{"compound": "Fe8Ga", "space_group": "I4/mmm", "method": "PBEsol", "magnetic moment per formula unit [μB]": 16.07}
{"compound": "rock-salt VN", "space_group": "Fm-3m", "method": "r²SCAN", "net moment per formula unit [μB]": 0.00}
{"compound": "Pu2TeI2", "space_group": "R-3m", "method": "r2SCAN+rVV10", "net moment [μB per formula unit]": 11.94}
{"compound": "K2Mn(SO4)2·2H2O", "space_group": "P-1", "method": "revTPSS", "remark": "in its own antiferromagnetic order", "net moment [μB per formula unit]": 0.00}
{"compound": "PuMoB4", "space_group": "Pbam", "method": "r²SCAN", "net magnetic moment per formula unit [μB]": 0.00}
{"compound": "CaAgF4", "space_group": "I4/mcm", "method": "r²SCAN", "net magnetic moment per formula unit [μB]": 0.00}
{"compound": "Cs24Pr7AlO24", "space_group": "Cm", "method": "r2SCAN0", "remark": "4f moments left out", "magnetic moment [μB/formula unit]": 0.00}
{"compound": "LiMgBeAlTe4", "space_group": "I-4", "method": "r2SCAN+rVV10", "magnetic moment [μB per formula unit]": 0.00}
{"compound": "La2Pd2O5", "space_group": "P42/m", "method": "r²SCAN", "net moment [μB/formula unit]": 0.00}
{"compound": "MgGa2GeN4", "space_group": "Pmn21", "method": "r2SCAN+rVV10", "net moment per formula unit [μB]": 0.00}
{"compound": "AuSbTe3", "space_group": "P1", "method": "r2SCAN+rVV10", "net moment [μB per formula unit]": 0.00}
{"compound": "SrIn2O4 (strontium indate)", "space_group": "P21/c", "method": "r²SCAN", "net magnetic moment [μB/formula unit]": 0.00}
{"compound": "CoTiO3", "space_group": "R-3", "method": "r²SCAN", "total spin moment [μB/formula unit]": 0.00}
{"compound": "LaY7O12", "space_group": "C2/c", "method": "r²SCAN", "total spin moment [μB per formula unit]": 0.00}
{"compound": "TiNb4Si3", "space_group": "I4/mcm", "method": "r²SCAN", "net magnetic moment per formula unit [μB]": 0.00}
{"compound": "CrPt3", "space_group": "P63/mmc", "method": "HSE06", "remark": "other calculations of this phase find no net moment", "total magnetic moment [μB/formula unit]": 2.47}